DFT results

We ran MGGAC on MgCd4S5 (space group I-4m2) and found that its hole mass (harmonic mean over directions) is 0.558 m_e. We ran DFT-r2SCAN on hexagonal CaNi$_{2}$Zn$_{3}$ intermetallic (space group No. 191) and found that its mean Bader basin volume (Ca) is 13.5 Å³, its mean Bader basin volume (Ni) is 15.5 Å³ and its mean Bader basin volume (Zn) is 15.9 Å³. When Fd-3m ZnAl2O4(110) on F-43m BP(110) is calculated with r2SCAN+rVV10, the work of separation is 1.79 J/m², the shortest distance across is 1.45 Å and the interface dipole is -1.19 eV. When N on O's site in tetragonal LaVO4 (space group I41/amd) is calculated with r2SCAN with HSE06 band edges, the unpaired electrons (charge +1) is 2, the unpaired electrons (charge 0) is 1 and the unpaired electrons (charge -1) is 0.00. We ran PBEsol+DMFT on HfTi3C3Si (space group R3m) and found that its largest lasting moment of a d shell in the paramagnet is 0.075 μB, its largest instantaneous moment of a d shell is 1.532 μB and its mass enhancement of the quasiparticles is 1.078. When YPdZnGa2 (space group I-4m2) is calculated with DFT-r2SCAN, the permittivity at 633 nm (ε1) is -8.4 and the permittivity at 633 nm (ε2) is 8.7. We ran r2SCAN+rVV10 on tetragonal thallium manganese tin selenide Tl$_{2}$MnSnSe$_{4}$ (space group No. 121) and found that its net magnetic moment is 0.00 μB per atom. We ran DFT-r2SCAN on Ca3Au2Zn3 (space group Cmcm) and found that its absorption of a small sphere in water (400 to 700 nm) is 27 μm²/μm³ and its absorption of a small sphere in water (700 to 1350 nm) is 4.4 μm²/μm³. When monoclinic Sr$_{4}$Te$_{2}$SeS (space group No. 10) is calculated with r2SCAN+rVV10 and r2SCAN, the hole Frohlich coupling is 1.89, the hole polaron binding is 49 meV, the hole polaron mass is 0.85 m_e and the mean longitudinal polar phonon is 25 meV. We ran PBEsol+DMFT at 600 K with a fixed double counting, paramagnetic on trigonal Ti$_{6}$CO$_{2}$ (space group No. 162) and found that its paramagnet's gap by DMFT is 0.0 eV, its mass enhancement by DMFT is 1.21, its electronic heat capacity coefficient γ by DMFT, per formula unit is 22.8 mJ/(mol K²), its instantaneous local moment by DMFT is 1.59 μB and its lasting local moment by DMFT is 0.14 μB. When trigonal iron nickel cobalt nitride FeNi$_{2}$Co$_{9}$N$_{3}$ (space group No. 164) is calculated with SevenNet-l3i5 (machine-learned potential), the formation energy is 0.03 eV per atom. When orthorhombic barium copper tin sulfide BaCuSn$_{2}$S$_{4}$ (space group No. 63) is calculated with DFT-r2SCAN, the permittivity at 633 nm (ε1) is 8.8 and the permittivity at 633 nm (ε2) is 2.9.